Simulation summary

## La4RhPd [No. 124]
r2SCAN meta-GGA results
field gradient Vzz (La): 12.1 ×10²¹ V/m²
field gradient's asymmetry (La): 0.78
quadrupole coupling size (La): 60.4 MHz
highest NQR line (La): 12.1 MHz
field gradient Vzz (Rh): -3.70 ×10²¹ V/m²
field gradient's asymmetry (Rh): 0.00

## Fe2Mn [No. 12], -1.5% uniaxial strain along [010]
r2SCAN meta-GGA results
density of states within about 0.4 eV of the Fermi level: 0.854 states/eV per atom
largest spin moment on one atom: 2.264 μB

## HfZr3Bi2P2 [P3m1]
r2SCAN meta-GGA results
wavelength (dip in reflectance): 480 nm
reflectance (dip in reflectance): 45 %

## Sc4Pt2Al [R-3m]
r2SCAN meta-GGA results
mean interband ε2 from 800 to 2500 nm: 31

## Co6OF11 [No. 1]
r2SCAN+U results
energy above hull: 24 meV/atom
density: 4.65 g/cm³

## NiSnTe3 [P3]
r2SCAN+rVV10 results
volume: 27 Å³ per atom

## TiPtZn2 [No. 225], wavelength: 300, thickness: 10
DFT (PBEsol) results
least plasma energy over polarisations: 2.77 eV
ratio of the second-greatest to the greatest of the three principal plasma energies: 1
reflectance at 300 nm: 50 %
plasmonic quality −ε1/ε2 at 300 nm: 0.0255
lightness L*: 78
redness a*: -4

## C15H13Cl3N3NdO [No. 2]
r2SCAN+rVV10 results
energy of formation: -0.4 eV per atom

## ZrRhPtIn [No. 216]
r2SCAN meta-GGA results
nearest neighbours (Rh–In): 2.83 Å
nearest neighbours (Zr–Pt): 2.83 Å
nearest neighbours (Zr–Rh): 2.83 Å

## Al2CrO5 [No. 15]
r2SCAN+U results
rms displacement along one axis at 298 K (Al): 0.057 Å
rms displacement along one axis at 298 K (Cr): 0.052 Å
rms displacement along one axis at 298 K (O): 0.062 Å

## Mg3InAl [No. 62]
r2SCAN meta-GGA results
colour CIELAB (L*): 94
colour CIELAB (a*): 0.00
colour CIELAB (b*): 0.00
colour CIELAB (C*): 0.00

## Ba2AgTaO6 [Fm-3m]
r2SCAN meta-GGA results
nearest neighbours (Ta–O): 1.98 Å
nearest neighbours (Ag–O): 2.17 Å
nearest neighbours (Ba–O): 2.93 Å

## ScMo5 [C2/m]
r2SCAN meta-GGA results
unscreened plasma energy of free electrons: 5.67 eV
least unscreened plasma energy over polarisations: 4.56 eV
lowest plasmon: 11.01 eV
plasmonic quality −ε1/ε2 at 633 nm: 0.06
sunlight absorbed by an opaque piece: 35 %
daylight through a 10 nm film: 14 %

## Sr2FeGaO5 [No. 36]
r2SCAN+U results
nearest neighbours (Ga–O): 1.81 Å
nearest neighbours (Fe–O): 1.87 Å
nearest neighbours (Sr–O): 2.50 Å

## K2DyNpO6 [Fm-3m]
r2SCAN meta-GGA results
volume: 15 Å³ per atom

## Cr2(PO4)I [No. 14]
r2SCAN+U results
mean on site force constant (Cr): 180 N/m
mean on site force constant (P): 985 N/m
mean on site force constant (O): 353 N/m
mean on site force constant (I): 60 N/m

## NbGa [I41/amd]
r2SCAN meta-GGA results
energy of formation: -0.4 eV per atom

## niobium disulfide [No. 166]
r2SCAN+rVV10 results
width of hyperbolic range: 0.26 eV
mean interband ε2 from 800 to 2500 nm: 8.3

## Rh3Cu7 (110) surface [No. 12], 14.1 Å film
r2SCAN meta-GGA results
density of states within about 0.2 eV of the Fermi level: 0.941 states/eV per atom

## Cl [Pbca], at 8 GPa
DFT-LDA results
mean electron mass: 0.58 electron masses

## Ni2ZnAl2 [No. 164]
r2SCAN meta-GGA results
mean Bader basin volume (Ni): 19.5 Å³
mean Bader basin volume (Zn): 12.9 Å³
mean Bader basin volume (Al): 7.9 Å³

## Sr4V2O9 [No. 165]
r2SCAN meta-GGA results
bulk modulus: 98 GPa

## amorphous Si34Ge33Se33
r2SCAN with HSE06's shift results
remark: a learned potential made the glass
refractive index at 1550 nm: 3.383

## AgAuIn [No. 129]
r2SCAN meta-GGA results
electrons per atom (filled shells, Ag 4d): 9.8
band centre from the Fermi level (filled shells, Ag 4d): -5.02 eV
electrons per atom (filled shells, Au 5d): 9.7
band centre from the Fermi level (filled shells, Au 5d): -4.70 eV
electrons per atom (filled shells, In 5s): 1.4
band centre from the Fermi level (filled shells, In 5s): -5.63 eV

## CdCON2H4Cl2 [P-1], S on N's site
HSE06 hybrid DFT results
transition level above valence band (+1/-1): 3.36 eV
transition level below conduction band (+1/-1): 1.89 eV

## Zr2CN [C2/c]
r2SCAN meta-GGA results
elastic constant (C44): 171 GPa
elastic constant (C55): 170 GPa
elastic constant (C66): 202 GPa
elastic constant (C15): -1.3 GPa
elastic constant (C25): 0.0 GPa
elastic constant (C35): -1.5 GPa

## Rh4Zn3Ge [No. 166]
r2SCAN meta-GGA results
absorption of a small sphere in water (400 to 700 nm): 17 μm²/μm³
absorption of a small sphere in water (700 to 1350 nm): 7.5 μm²/μm³

## ordered Cd0.25Zn0.75Te [No. 215], substitutional F on the Te site (F_Te)
r2SCAN+rVV10 with HSE06 band edges results
emission width at 300 K (electron capture at charge 0): 0.44 eV

## sodium niobate [No. 227]
r2SCAN meta-GGA results
net moment: 0.0 μB per atom

## TiTaAlN [P-6m2]
DFT (PBEsol) results
lowest optical phonon at the zone centre (negative if imaginary): 71.39 cm⁻¹
resistivity from phonons at 300 K (in the basal plane): 17.27 μΩ cm
resistivity from phonons at 300 K (along c): 60.37 μΩ cm
electron-phonon coupling constant λ: 0.349
electrons' mean free path at 300 K: 6.453 nm

## HfTaMoFe6 [I41md], double counting: fixed, bands: pbesol, kelvin: 600
PBEsol+DMFT at 600 K with a fixed double counting results
magnetic ions' share of the states at the poorer edge of the gap by DMFT, taken as 0 if there is no gap or a wide band sets it: 0.00 %

## Ga5InN6 [No. 156]
DFT (PBEsol) results
remark: without LO-TO splitting
top optical phonon: 721 cm⁻¹